Calculated properties

Calculations on ordered Ba0.5Ca0.5Si (Amm2, #38) with r2SCAN meta-GGA yield a shear modulus of 26.5 GPa, a Young's modulus of 64.8 GPa, a Poisson ratio of 0.22, a density of 3.42 g/cm³, a hydrostatic bulk modulus of 36.8 GPa and a universal anisotropy index of 1.0.

Calculations on Li2CuTaSe4 (P-42m, #111) with r2SCAN meta-GGA yield a shear modulus of 9 GPa and a Young's modulus of 21 GPa.

With r2SCAN+rVV10, we obtain for La2MgZnTe5 (Cmc21, #36) a shear modulus of 27.3 GPa, a Young's modulus of 69.9 GPa, a Poisson ratio of 0.28, a density of 6.21 g/cm³, a hydrostatic bulk modulus of 52.5 GPa and a universal anisotropy index of 0.07.

With r2SCAN+rVV10, we obtain for PtGeO4 (C2/m) a shear modulus of 58.7 GPa, a Young's modulus of 144 GPa, a Poisson ratio of 0.23, a density of 8.21 g/cm³, a hydrostatic bulk modulus of 44.5 GPa and a universal anisotropy index of 12.

Calculations on Ba3GaO (Pnma, #62) with r2SCAN+rVV10 yield a shear modulus of 16.2 GPa, a Young's modulus of 42.5 GPa, a Poisson ratio of 0.31, a density of 5.32 g/cm³, a hydrostatic bulk modulus of 37.4 GPa and a universal anisotropy index of 0.05.

Experiment gives MgGeN2 (Pna21) a density of 4.41 g/cm³ (X-ray density, X-ray powder diffraction). Calculations on MgGeN2 (I-42d, #122) with r2SCAN meta-GGA yield a shear modulus of 87.1 GPa, a Young's modulus of 222 GPa, a Poisson ratio of 0.27, a density of 4.43 g/cm³, a hydrostatic bulk modulus of 163 GPa and a universal anisotropy index of 2.0.

Calculations on RbPO3 (C2/c) with r2SCAN meta-GGA yield a shear modulus of 15 GPa and a Young's modulus of 39 GPa.

With r2SCAN+rVV10, we obtain for Y8Ge3Te4Se (R-3m, #166) a shear modulus of 45.4 GPa, a Young's modulus of 112 GPa, a Poisson ratio of 0.23, a density of 5.82 g/cm³, a hydrostatic bulk modulus of 69.1 GPa and a universal anisotropy index of 0.76.